Calculated properties

Within DFT-HSE06, orthorhombic Ta3In (Cmmm, orthorhombic) (remark: doubtful: it includes the strain energy of another functional's geometry) is found to have a formation energy of 0.0 eV/atom.
Within DFT-PBEsol, Ti2GeAs3 (P-4m2) is found to have a lowest optical phonon at the zone centre (negative if imaginary) of 91.40 cm⁻¹.
rhombohedral KTl2V3F12 (R-3m, rhombohedral) was studied in r2SCAN with spin–orbit coupling, where its spin magnetisation equals 0.25 T.
I-42d CuGaSe2(110) on I-42d MgGeP2(110) was studied in DFT-HSE06 (remark: not checked against measurements), where its valence offset (film less substrate) equals 0.43 eV and its conduction offset (film less substrate) equals -0.28 eV.